Computed values

Crystal & Space group & Method & Remark & Magnetic moment [μB per formula unit] \\
\hline
HoNiSe (holmium nickel selenide) & P63/mmc & r²SCAN & 4f moments left out & 0.00 \\
Ba2CaCl6 (barium calcium chloride) & P-62m & r2SCAN+rVV10 & - & 0.00 \\
IrNi3Cu4 intermetallic & Cmm2 & r2SCAN+rVV10 & another spin order may be lower & 2.19 \\
Na2S2 & P21/c & r²SCAN & - & 0.00 \\
Rb2CuMnBr6 (rubidium copper manganese bromide) & Pbam & r2SCAN+rVV10 & - & 4.01 \\
Cu1 La2 Na1 O16 W4 & P1 & HSE & - & 0.00 \\
K2NiO3 (potassium nickel oxide) & C2/c & r²SCAN & - & 0.00 \\
PuAl3 & Pm-3m & LDA (VWN) & not the ground state; doubtful & 5.37 \\
wurtzite BP & P63mc & r²SCAN & - & 0.00 \\
InRuO4 & P2/c & r²SCAN & - & 0.00 \\
Fe3Co2Ni intermetallic & Cmmm & revPBE & another spin order may be lower & 12.50 \\
EuFe5 intermetallic & P6/mmm & GGA-PBEsol & another spin order may be lower & 15.35 \\
NaW2O6 (sodium tungsten oxide) & Fm-3m & r²SCAN & - & 0.00 \\
Cs1 O8 S2 V1 & C2/m & r²SCAN & another spin order may be lower & 2.00 \\
CaLaMgTaO6 & Pc & r²SCAN & - & 0.00 \\
Cs8Nb2O9 (cesium niobium oxide) & P-1 & r²SCAN & - & 0.00 \\